| Crystal | Space group | System | Method | Surface energy [J/m2] |
|---|---|---|---|---|
| KScSe$_4$ (110) | #125 | - | r²SCAN+rVV10 | 0.5 |
| CaIr$_2$B$_2$ (111) | #70 | outermost layer Ca, subsurface B | r2SCAN meta-GGA | 1.6 |
| Cu$_4$Te$_5$Se (201) | #59 | - | r2SCAN meta-GGA | 0.3 |
| NaSbSeS | Cc | (310) surface | r²SCAN+rVV10 | 0.3 |